## ScFe4Ga4Al4 (space group I4/mmm), (111) slab
r²SCAN results
specific surface energy: 1.61 J/m2

## CaAu2GaAl (space group P4/nmm)
r²SCAN results
K0: 88 GPa

## diamond(110)/ZrN interface
r2SCAN with HSE06 band edges results
remark: this method failed its lab check
Schottky barrier height for electrons: 4.28 eV
Schottky barrier height for holes: 1.01 eV

## MgAl2O4(100) (Fd-3m)/CrN(100) (Fm-3m) interface
r2SCAN+rVV10 results
shortest distance across the interface: 1.92 Å

## NbVFe2 (space group P4/mmm)
r²SCAN results
volume per atom: 13.7 A^3/atom

## CaYGa2 (space group P4/mmm)
r²SCAN results
formation enthalpy: -0.57 eV atom⁻¹

## Mg8Mn (space group I4/mmm)
r²SCAN results
dNN(Mg–Mg): 3.03 Å
distance between the nearest magnesium and manganese atoms: 3.07 Å

## Ba2ZnO3(001) (C2/c)/BaSnO3(100) (Pm-3m) junction
r2SCAN+rVV10 with HSE06 band edges results
band offset VBM(Ba2ZnO3) − VBM(BaSnO3): 0.556 eV
band offset CBM(Ba2ZnO3) − CBM(BaSnO3): 2.44 eV

## 1L ZrSe2 in contact with WSi2(110)
r2SCAN+rVV10 with HSE06 band edges results
remark: this method failed a lab check: a barrier's change between two contacts, against spectra
Schottky barrier height for electrons: 0.307 eV
Schottky barrier height for holes: 0.735 eV

## Ta7Mo (space group C2/m)
r²SCAN results
unscreened free-electron (Drude) plasma energy: 6.58 eV
unscreened plasma energy (minimum over polarisation directions): 5.70 eV
plasmonic figure of merit −ε′/ε″ at 633 nm: 0.10
solar absorptance at zero transmittance: 34 %
visible light transmission (VLT) through a 10 nm film: 31 %
average imaginary part of the interband relative permittivity (800–2500 nm): 33

## Rb3CrF7 (space group P4/mbm), (100) slab, Rb-terminated, with F beneath, from the bulk band edges
r2SCAN+U results
CBM depth below vacuum: 5.36 eV

## β-gallium(II) sulfide, S 2p core level, reference: 2H-TaS2, in space group 194
r²SCAN results
core-electron binding energy (CEBE) measured from the VB top: 161.79 eV
shift in binding energy: 0.98 eV
initial-state contribution to the core-level shift: 0.35 eV
core-hole screening contribution to the binding energy shift: 0.63 eV